Computed values

At the hybrid DFT (HSE06) level, In2Ga2AsSbP2 (Pm) (under 1 GPa) shows a computed band gap of 0.7 eV. At the DFT (r2SCAN) level, SrInAlF6 (P312) (remark: elastically unstable) shows a density ρ of 3.58 g/cc. At the vdW-DF2 level, Li4Ba4BiSb3 (I4mm) (remark: doubtful: it includes the strain energy of another functional's geometry) shows a ΔH_mix relative to LiBaBi (P4/nmm) and LiBaSb (P4/nmm) of 1.099 meV per atom. At the r2SCAN + spin-orbit coupling level, electrons in Bi12SiO20 (I23) shows a Seebeck coefficient (1e+18 cm⁻³ doping, 900 K) of -681 μV/K, a Seebeck coefficient (1e+19 cm⁻³ doping, 900 K) of -482 μV/K, a Seebeck coefficient (1e+20 cm⁻³ doping, 900 K) of -286 μV/K and a Seebeck coefficient (1e+21 cm⁻³ doping, 900 K) of -105 μV/K. According to r2SCAN+rVV10, Tl2GeTeO6 (R3) has a Vzz at the Ge nucleus of 1.36 ×10²¹ V/m², a η of the EFG at Ge of 0.00, a size of the Ge NMR quadrupolar coupling CQ of 6.46 MHz, a highest nuclear quadrupole resonance frequency of germanium of 1.08 MHz, a Vzz at the Te nucleus of 3.49 ×10²¹ V/m² and a η of the EFG at Te of 0.00. According to r2SCAN+rVV10, LiRuCl6 (C2/m) has an average electron effective mass of 3.70 mₑ. According to DFT (r2SCAN), Ca4SiO2 (Pnma) (remark: the magnetic order is undecided) has a maximum local magnetic moment of 0.07 μB, a saturation magnetisation μ_0M_s of 0.06 T and an abs((N_↑ − N_↓)/(N_↑ + N_↓)) at EF of 64 %. According to HSE06 + spin-orbit coupling, K3AuO (Pm-3m) has an intrinsic Seebeck coefficient at 900 K with DOS scattering of -775 μV/K. At the r2SCAN+rVV10 level, Tl4Y3PuSe8 (R-3m) shows a mn* parallel to the (001) plane of 7.6 mₑ. At the HSE06 + spin-orbit coupling level, In0.25Ga0.75As0.1875Sb0.8125/AlSb on GaSb(001) shows a band offset CBM(second layer) − CBM(first layer) of 0.734 eV, a band offset VBM(first layer) − VBM(second layer) of 0.387 eV, a computed band gap Eg of the first layer of 0.335 eV and a computed band gap Eg of the second layer of 1.46 eV. At the DFT (r2SCAN) level, HfFeC (P-62m) shows a plasma frequency of 2.59 eV, a square root of the mean-square Fermi velocity of 3.09 ×10⁵ m/s, a product of resistivity and mean free path of 24.4 ×10⁻¹⁶ Ω m², a lowest Drude plasma frequency of 1.47 eV, a largest principal plasma frequency of 3.98 eV and an electrical resistivity times electron mean free path (ρ·λ) for transport along the best axis of 11.4 ×10⁻¹⁶ Ω m². According to DFT (r2SCAN), Sr2TeCl2 (P-3m1) has a frequency of the lowest Γ-point optical mode (negative values denote imaginary frequencies) of 81.20 cm⁻¹, an average lattice thermal conductivity at 300 K of 2.529 W/mK, a κph(300 K) perpendicular to the c axis of 2.479 W/mK, a c-axis component of the lattice thermal conductivity tensor at 300 K of 2.631 W/mK and a mean κ_lat of the monoisotopic crystal at T = 300 K of 2.548 W/mK.